DFT results

CaCrBr6 (R-3); BEEF-vdW; unit-cell volume (hexagonal axes, Z = 3): 736.5 Å³; volume per atom: 30.69 Å³
cubic perovskite lead titanate; PBE+U; volume of the unit cell (Z = 1): 63.77 Å³; volume per atom: 12.75 Å³
Kr (P63/mmc); r2SCAN+D3(BJ); unit cell volume (2 atoms): 92.63 Å³
Nb7Ge (I4/mmm); PET-OMat-S (machine-learned potential); unit-cell volume (16 atoms): 288.5 Å³